At the r2SCAN+rVV10 level, tetragonal ZnGeP2(110) on top of tetragonal Ga2AsP(100) [zincblende (110)] (remark: not checked against measurements) shows a hole barrier from the film into the substrate of -0.13 eV and an electron barrier from the substrate into the film of -0.12 eV.
At the r2SCAN+rVV10 with HSE06 band edges level, tetragonal Ga2Te5(121) on top of monoclinic Ga2O3(100) shows a hole barrier from the film into the substrate of 2.70 eV and an electron barrier from the substrate into the film of 0.0282 eV.
At the r2SCAN+rVV10 with HSE06 band edges level, rhombohedral Tl2O(0001) on top of cubic BaSnO3(100) shows a hole barrier from the film into the substrate of 1.56 eV and an electron barrier from the substrate into the film of -0.0657 eV.
At the r2SCAN+rVV10 with HSE06 band edges level, orthorhombic PtF4(100) on top of cubic SrTe(100) shows a hole barrier from the film into the substrate of -1.97 eV and an electron barrier from the substrate into the film of -0.869 eV.